With r²SCAN, we obtain for Ba2Nd2Cu2Ti2O11 (space group P4/mmm) (remark: 4f moments left out) a magnetic moment per formula unit of 0.00 μB.
Calculations on BaTe4O9 (space group No. 15) with HSE yield a total magnetic moment per formula unit of 0.00 μB.
With r²SCAN, we obtain for Sn2Ge3O8 (space group No. 166) a net magnetic moment of 0.00 μB/formula unit.
Calculations on Co4SiGe (space group No. 123) with WC (remark: doubtful; another spin order may be lower) yield a net magnetic moment per formula unit of 0.77 μB.
Calculations on Ir2Ga2Sn (space group No. 194) with r²SCAN yield a net moment of 0.00 μB per formula unit.
With r²SCAN, we obtain for Ti3GeO8 (space group No. 121) a magnetic moment per formula unit of 0.00 μB.
With r²SCAN, we obtain for TlBiO2 (space group No. 15) a total magnetic moment per formula unit of 0.00 μB.
With RPBE, we obtain for Co2FeGa (space group Fm-3m) a total spin moment of 5.05 μB/formula unit.
Calculations on As2Te3 (space group Cm) with rev-vdW-DF2 yield a magnetic moment per formula unit of 0.00 μB.
Calculations on Ba2MnO3 (space group No. 15) with GGA-PBE (remark: not the ground state) yield a net magnetic moment of 5.00 μB per formula unit.
Calculations on Co5Ni3 (space group No. 119) with HSE yield a magnetic moment of 11.34 μB per formula unit.
Calculations on CoNi2Cu (space group No. 10) with LAK (remark: another spin order may be lower) yield a net magnetic moment of 3.27 μB per formula unit.
With GGA-PBE, we obtain for RbAgSm2S4 (space group Cmcm) (remark: 4f moments left out) a magnetic moment per formula unit of 0.00 μB.
Calculations on dicalcium nitride (Ca2N) (space group No. 164) with r2SCAN+rVV10 yield a total magnetic moment per formula unit of 0.00 μB.
With r2SCAN+rVV10, we obtain for thorium monotelluride (ThTe) (space group No. 187) a magnetic moment per formula unit of 0.00 μB.
With GGA-PBEsol, we obtain for Cu2Sb (space group P4/nmm) a total magnetic moment per formula unit of 0.00 μB.
With r²SCAN, we obtain for Cs13Ag5F19 (space group No. 2) (remark: the magnetic order is undecided) a total spin moment of 1.00 μB per formula unit.
Calculations on B2 CoFe with GGA-PBE yield a magnetic moment per formula unit of 4.49 μB.
With rev-vdW-DF2, we obtain for MgZn2N2 (space group P-3m1) a magnetic moment of 0.00 μB/formula unit.
Calculations on Rb2PuBr6 (space group Fm-3m) with r2SCAN+U yield a magnetic moment of 0.00 μB per formula unit.
Calculations on RbBa7Lu4Bi4O24 (space group No. 215) with r²SCAN yield a net magnetic moment of 0.00 μB/formula unit.
Calculations on silver chromium disulfide (AgCrS2) (space group No. 160) with PBE+U (remark: other calculations of this phase find no net moment) yield a net moment per formula unit of 3.0 μB.
With r2SCAN+U+rVV10, we obtain for AgMnCl3 (space group Pm-3m) a magnetic moment of 0.00 μB/formula unit.
Calculations on Sr7Cu8SnO16 (space group No. 8) with r2SCAN+U yield a magnetic moment of 2.00 μB/formula unit.